DFT results

| crystal | symmetry | method | remark | result |
|---|---|---|---|---|
| AuAg2 | P-3m1 | PET-OMat-S (machine-learned potential) | - | unit cell volume 53.48 Å³; number of formula units Z 1 |
| Sn2Cd2Se3Te | P4mm | DFT (PBEsol) | - | cell volume 203.1 Å³; number of atoms in the cell 8 |
| monoclinic Cr3S4 | - | PW91 | - | unit-cell volume 241.6 Å³; number of formula units Z 2 |
| Lu2ZrN2S2 | P-6m2 | SevenNet-l3i5 (machine-learned potential) | - | unit cell volume (Z = 1) 127.1 Å³; volume per atom 18.15 Å³ |
| TaNb4CN4 | Amm2 | PET-OMAD-S (machine-learned potential) | - | conventional cell volume 215.5 Å³; number of atoms in the cell 20 |
| AlInPSb | Cc | r2SCAN meta-GGA | - | cell volume 433.6 Å³; number of formula units Z 4 |
| Ga2Ca3Si3O12 | Ia-3d | HSE06 hybrid DFT | - | unit cell volume (Z = 8) 1725 Å³ |
| Ba2RuH6 | Fm-3m | DFT-LDA | - | unit cell volume (36 atoms) 489.0 Å³ |
| AuBO2 | P21/c | r2SCAN meta-GGA | - | cell volume 221.8 Å³; number of formula units Z 4 |
| In4As3N | P-43m | optB86b-vdW | - | unit-cell volume 200.8 Å³; number of formula units Z 1; volume per atom 25.10 Å³ |
| ZnBi3Ge3As5O24 | P3 | HSE06 hybrid DFT | - | cell volume (36 atoms) 409.3 Å³; volume per atom 11.37 Å³ |
| Pt3PdSb2 | C2/m | r2SCAN meta-GGA | - | cell volume V (24 atoms) 436.6 Å³ |
| BiMg6Sb3 | Cm | DFT (PBE) | - | unit cell volume 538.9 Å³; number of atoms in the cell 20 |
| GaLaTeO6 | P-31c | r²SCAN+rVV10 | - | volume of the conventional unit cell (18 atoms) 238.9 Å³; volume per atom 13.27 Å³ |
| L12 YAl3 | - | TM | - | unit cell volume 75.05 Å³; number of atoms in the cell 4 |
| Al3GaIn2P6 | P3m1 | PET-OMat-S (machine-learned potential) | - | unit-cell volume 271.6 Å³; number of atoms in the cell 12; volume per atom 22.64 Å³ |
| Cs2ZrCl6 | Fm-3m | HSE06+D3 | - | conventional cell volume (36 atoms) 1090 Å³ |
| WMoO4 | P2/c | DFT (PBE) | - | unit cell volume 133.5 Å³; number of atoms in the cell 12 |
| Ba2Sr2BeO5 | P212121 | r²SCAN+rVV10 | - | unit cell volume 685.6 Å³; number of formula units Z 4 |
| Hf2GeSn | R3m | PET-OMat-S (machine-learned potential) | - | unit-cell volume (hexagonal axes, 12 atoms) 272.1 Å³ |
| In14Mg4Sb17 | Imm2 | r²SCAN+rVV10 | - | cell volume 2372 Å³; number of atoms in the cell 70 |
| AgScFr2Cl6 | Fm-3m | MS1 | - | unit cell volume (Z = 4) 1209 Å³ |
| CdAgKSeS | P-1 | HSE06 hybrid DFT | - | cell volume (10 atoms) 292.7 Å³ |
| Sc2Co17 | R-3m | r2SCAN meta-GGA | - | volume of the conventional unit cell (hexagonal axes) 688.0 Å³; number of atoms in the cell 57; volume per atom 12.07 Å³ |
| Rh9TaNp2 | P-3m1 | SOGGA | doubtful: the cell isn't fully relaxed | unit cell volume (Z = 1) 178.4 Å³; volume per atom 14.87 Å³ |
| CuZn | R-3m | PET-MAD-S 1.6 (machine-learned potential) | - | volume of the unit cell (hexagonal axes) 74.49 Å³; number of atoms in the cell 6 |
| BiSr3O5 | P1 | r2SCAN meta-GGA | - | unit cell volume (Z = 2) 309.6 Å³ |
| RhRuMgSi | F-43m | r2SCAN meta-GGA | - | volume of the unit cell 209.7 Å³; number of atoms in the cell 16 |
| Ti4C2AsP | P-6m2 | SCAN | - | cell volume V (8 atoms) 102.8 Å³ |
| černýite (SnCdCu2S4) | - | BLYP | - | cell volume V (Z = 2) 379.0 Å³ |
| GaZnTi | P-6m2 | MS2 | - | volume of the conventional unit cell (3 atoms) 44.80 Å³ |
| AgRbTe | P4/nmm | TPSSh | - | unit cell volume (Z = 2) 200.0 Å³; volume per atom 33.34 Å³ |